Simulation summary

At the r2SCAN+rVV10 level, triclinic C13H15ClO in P-1, triclinic shows a mean Bader basin volume (C) of 9.9 Å³, a mean Bader basin volume (H) of 6.5 Å³, a mean Bader basin volume (O) of 17.7 Å³ and a mean Bader basin volume (Cl) of 29.4 Å³.
According to r2SCAN+U, tetragonal LiSrWF8 in I-4, tetragonal has an elastic constant (C11) of 79.6 GPa, an elastic constant (C12) of 32.1 GPa, an elastic constant (C13) of 38.4 GPa, an elastic constant (C33) of 100 GPa, an elastic constant (C44) of 15.4 GPa and an elastic constant (C66) of 8.2 GPa.
According to r2SCAN+U with the gap of HSE06, with independent particles, α-MnMoO4 in C2/m has a film's extinction coefficient k at 365 nm of 0.00 and a film's refractive index n at 365 nm of 2.37.
According to r2SCAN, orthorhombic Ni5Cu in Cmmm, orthorhombic has an electrons per atom (filled shells, Ni 3d) of 8.8, a band centre from the Fermi level (filled shells, Ni 3d) of -2.18 eV, an electrons per atom (filled shells, Cu 3d) of 9.7 and a band centre from the Fermi level (filled shells, Cu 3d) of -3.11 eV.
According to r2SCAN, NiPdSn in P21/m has a bulk modulus of 140 GPa.
At the r2SCAN+rVV10 level, orthorhombic FrCuUTe3 in Cmcm, orthorhombic shows a largest spin moment within a sphere of 2.17 μB.
According to r2SCAN, NbNi2Ir in P4/mmm has a quadrupole coupling size (Ni) of 10.3 MHz and a highest NQR line (Ni) of 5.67 MHz.
According to r2SCAN, cubic ScNi2Ge in Fm-3m, cubic has a logarithmic mean energy of the phonons that couple in r2SCAN of 7.0 meV, a London penetration depth without defects of 74 nm, a coherence length without defects in r2SCAN of 31 nm, a spread of the superconducting gap over the Fermi surface in r2SCAN of 36 % and a product of λ and the phonons' mean square energy in r2SCAN of 120 meV².